DFT results

Ba3Ti2O7 [I4/mmm] by r²SCAN => volume of the unit cell (24 atoms) 342.2 Å³, volume per atom 14.26 Å³
tetragonal Pd7AuGa2 [I4/mmm, no. 139] by r²SCAN => conventional cell volume 320.2 Å³, number of formula units Z 2
tetragonal Zr4NO [P-421m, no. 113] by r²SCAN => cell volume (12 atoms) 192.9 Å³
hexagonal TbAgSn [P63mc, no. 186] by r²SCAN => cell volume (6 atoms) 142.8 Å³
orthorhombic ScAgSnS3 [Cmcm, no. 63] by GGA-PBEsol => cell volume 515.3 Å³, number of formula units Z 4, volume per atom 21.47 Å³
tetragonal AgAuSn2 [P4/mmm, no. 123] by r2SCAN+rVV10+SOC => volume of the unit cell (Z = 1) 84.69 Å³, volume per atom 21.17 Å³
NaTbO2 [I41/amd] by rev-vdW-DF2 => cell volume (Z = 4) 221.0 Å³
MgZnO2 [R3m] by DFT-LDA => unit cell volume (hexagonal axes) 136.5 Å³, number of formula units Z 3, volume per atom 11.38 Å³
tetragonal Cs2PbCl2Br2 [I4/mmm, no. 139] by SevenNet-0 (machine-learned potential) => unit cell volume 600.3 Å³, number of atoms in the cell 14
orthorhombic LuGe (lutetium monogermanide) [Cmcm, no. 63] by HSE => unit cell volume (8 atoms) 170.3 Å³
rhombohedral NaLa2FeO6 [R-3, no. 148] by GGA-PBEsol => unit cell volume (hexagonal axes) 363.1 Å³, number of atoms in the cell 30
tetragonal Ru2Ir3Si10 [I4/mmm, no. 139] by DFT-LDA => unit cell volume 449.0 Å³, number of formula units Z 2
Pb2ZnN2 [I4/mmm] by PET-OMAD-S (machine-learned potential) => volume of the unit cell (10 atoms) 180.4 Å³
orthorhombic Sr2NiRhIn4 [Amm2, no. 38] by r²SCAN => volume of the conventional unit cell (16 atoms) 381.0 Å³, volume per atom 23.81 Å³
tetragonal Mg4PdAl [I422, no. 97] by SCAN => unit cell volume 231.2 Å³, number of formula units Z 2
tetragonal HfTiAu2 [P4mm, no. 99] by optB88-vdW => cell volume V (4 atoms) 73.12 Å³
monoclinic BIT by r²SCAN => cell volume (Z = 2) 489.8 Å³
W2Re5SiB2 [P4/mbm] by r²SCAN => unit cell volume (20 atoms) 254.8 Å³
tetragonal PtCoNi6 [P4/mmm, no. 123] by GGA-PBEsol => conventional cell volume (8 atoms) 88.30 Å³
cubic IrSi (iridium monosilicide) [Pm-3m, no. 221] by GGA-PBEsol => conventional cell volume 26.47 Å³, number of atoms in the cell 2
orthorhombic Cs2CaClI3 [Immm, no. 71] by r2SCAN-L => volume of the unit cell 638.4 Å³, number of formula units Z 2, volume per atom 45.60 Å³
orthorhombic Fe3NiB4 [Imm2, no. 44] by GGA-PBEsol => cell volume 124.3 Å³, number of atoms in the cell 16
BaAu2SnS2Se2 [C2] by B1WC => volume of the conventional unit cell 429.5 Å³, number of formula units Z 2
triclinic NiBe16Si16As32 [P1, no. 1] by r²SCAN => volume of the unit cell (Z = 1) 1219 Å³, volume per atom 18.75 Å³